Calculated properties

Al$_{0.56}$Hf$_{0.44}$O$_x$N$_y$ glass (N/(N+O) = 0.05) was studied in r2SCAN+rVV10 (remark: a learned potential made the glass), where its specific heat capacity in the harmonic approximation at 500 K equals 0.477 J/g·K and its specific heat capacity in the harmonic approximation at 600 K equals 0.497 J/g·K.

Hf$_{0.9}$Nb$_{0.1}$O$_{2.05}$ glass was studied in r2SCAN+rVV10 (remark: a learned potential made the glass), where its specific heat capacity in the harmonic approximation at 100 K equals 0.118 J/g·K, its specific heat capacity in the harmonic approximation at 150 K equals 0.177 J/g·K, its specific heat capacity in the harmonic approximation at 200 K equals 0.223 J/g·K, its specific heat capacity in the harmonic approximation at 250 K equals 0.258 J/g·K, its specific heat capacity in the harmonic approximation at room temperature equals 0.283 J/g·K and its specific heat capacity in the harmonic approximation at 400 K equals 0.316 J/g·K.

Within r2SCAN+rVV10, Ge$_{17}$Se$_{83}$ glass (remark: a learned potential made the glass) is found to have a specific heat capacity in the harmonic approximation at 100 K of 0.221 J/g·K, a specific heat capacity in the harmonic approximation at 150 K of 0.263 J/g·K, a specific heat capacity in the harmonic approximation at 200 K of 0.285 J/g·K, a specific heat capacity in the harmonic approximation at 250 K of 0.296 J/g·K, a specific heat capacity in the harmonic approximation at room temperature of 0.303 J/g·K and a specific heat capacity in the harmonic approximation at 400 K of 0.310 J/g·K.

Si$_{0.79}$Al$_{0.11}$B$_{0.1}$O$_{1.895}$ glass was studied in r2SCAN+rVV10 (remark: a learned potential made the glass; the cells have voids), where its specific heat capacity in the harmonic approximation at 100 K equals 0.269 J/g·K, its specific heat capacity in the harmonic approximation at 150 K equals 0.421 J/g·K, its specific heat capacity in the harmonic approximation at 200 K equals 0.550 J/g·K, its specific heat capacity in the harmonic approximation at 250 K equals 0.659 J/g·K, its specific heat capacity in the harmonic approximation at room temperature equals 0.751 J/g·K and its specific heat capacity in the harmonic approximation at 400 K equals 0.893 J/g·K.

amorphous Si70P30 oxide was studied in r2SCAN+rVV10 (remark: a learned potential made the glass), where its specific heat capacity in the harmonic approximation at 100 K equals 0.264 J/g·K, its specific heat capacity in the harmonic approximation at 150 K equals 0.411 J/g·K, its specific heat capacity in the harmonic approximation at 200 K equals 0.536 J/g·K, its specific heat capacity in the harmonic approximation at 250 K equals 0.641 J/g·K, its specific heat capacity in the harmonic approximation at room temperature equals 0.730 J/g·K and its specific heat capacity in the harmonic approximation at 400 K equals 0.867 J/g·K.

amorphous Si37As33Se30 was studied in r2SCAN+rVV10 (remark: a learned potential made the glass), where its specific heat capacity in the harmonic approximation at 500 K equals 0.406 J/g·K and its specific heat capacity in the harmonic approximation at 600 K equals 0.411 J/g·K.

Al$_{0.48}$Ge$_{0.4}$Zr$_{0.12}$O$_{1.76}$ glass was studied in r2SCAN+rVV10 (remark: a learned potential made the glass), where its specific heat capacity in the harmonic approximation at 500 K equals 0.722 J/g·K and its specific heat capacity in the harmonic approximation at 600 K equals 0.756 J/g·K.

Within r2SCAN+rVV10, Ge$_{29}$Sb$_{34}$Te$_{37}$ glass (remark: a learned potential made the glass) is found to have a specific heat capacity in the harmonic approximation at 100 K of 0.180 J/g·K, a specific heat capacity in the harmonic approximation at 150 K of 0.203 J/g·K, a specific heat capacity in the harmonic approximation at 200 K of 0.213 J/g·K, a specific heat capacity in the harmonic approximation at 250 K of 0.218 J/g·K, a specific heat capacity in the harmonic approximation at room temperature of 0.221 J/g·K and a specific heat capacity in the harmonic approximation at 400 K of 0.224 J/g·K.

Hf$_{0.44}$Y$_{0.35}$Ti$_{0.21}$O$_{1.825}$ glass was studied in r2SCAN+rVV10 (remark: a learned potential made the glass), where its specific heat capacity in the harmonic approximation at 100 K equals 0.148 J/g·K, its specific heat capacity in the harmonic approximation at 150 K equals 0.226 J/g·K, its specific heat capacity in the harmonic approximation at 200 K equals 0.286 J/g·K, its specific heat capacity in the harmonic approximation at 250 K equals 0.330 J/g·K, its specific heat capacity in the harmonic approximation at room temperature equals 0.362 J/g·K and its specific heat capacity in the harmonic approximation at 400 K equals 0.402 J/g·K.

As$_{14}$Sb$_{16}$Se$_{70}$ glass was studied in r2SCAN+rVV10 (remark: a learned potential made the glass), where its specific heat capacity in the harmonic approximation at 100 K equals 0.216 J/g·K, its specific heat capacity in the harmonic approximation at 150 K equals 0.251 J/g·K, its specific heat capacity in the harmonic approximation at 200 K equals 0.267 J/g·K, its specific heat capacity in the harmonic approximation at 250 K equals 0.276 J/g·K, its specific heat capacity in the harmonic approximation at room temperature equals 0.281 J/g·K and its specific heat capacity in the harmonic approximation at 400 K equals 0.286 J/g·K.

Within DFT-r2SCAN, Hf$_{0.6}$Cu$_{0.4}$ glass (remark: a learned potential made the glass) is found to have a specific heat capacity in the harmonic approximation at 500 K of 0.186 J/g·K and a specific heat capacity in the harmonic approximation at 600 K of 0.186 J/g·K.

Within r2SCAN+rVV10, amorphous Nb37La36Hf27 oxide (remark: a learned potential made the glass) is found to have a specific heat capacity in the harmonic approximation at 500 K of 0.410 J/g·K and a specific heat capacity in the harmonic approximation at 600 K of 0.422 J/g·K.

Within r2SCAN+rVV10, amorphous C38H24B20N18 at 3.118 g/cm³ (remark: a learned potential made the glass; the glass is under strong stress) is found to have a specific heat capacity in the harmonic approximation at 500 K of 1.36 J/g·K and a specific heat capacity in the harmonic approximation at 600 K of 1.59 J/g·K.

Si–N glass (50 at.% Si and 50 at.% N, 2.854 g/cc) was studied in r2SCAN+rVV10 (remark: a learned potential made the glass), where its specific heat capacity in the harmonic approximation at 500 K equals 0.948 J/g·K and its specific heat capacity in the harmonic approximation at 600 K equals 1.01 J/g·K.

W$_{64}$Y$_{36}$ glass was studied in DFT-r2SCAN (remark: a learned potential made the glass; the alloy has partly unmixed), where its specific heat capacity in the harmonic approximation at 100 K equals 0.126 J/g·K, its specific heat capacity in the harmonic approximation at 150 K equals 0.146 J/g·K, its specific heat capacity in the harmonic approximation at 200 K equals 0.155 J/g·K, its specific heat capacity in the harmonic approximation at 250 K equals 0.159 J/g·K, its specific heat capacity in the harmonic approximation at room temperature equals 0.161 J/g·K and its specific heat capacity in the harmonic approximation at 400 K equals 0.164 J/g·K.

Hf$_{0.39}$Al$_{0.36}$Ti$_{0.25}$O$_{1.82}$ glass was studied in r2SCAN+rVV10 (remark: a learned potential made the glass), where its specific heat capacity in the harmonic approximation at 100 K equals 0.148 J/g·K, its specific heat capacity in the harmonic approximation at 150 K equals 0.238 J/g·K, its specific heat capacity in the harmonic approximation at 200 K equals 0.313 J/g·K, its specific heat capacity in the harmonic approximation at 250 K equals 0.371 J/g·K, its specific heat capacity in the harmonic approximation at room temperature equals 0.415 J/g·K and its specific heat capacity in the harmonic approximation at 400 K equals 0.474 J/g·K.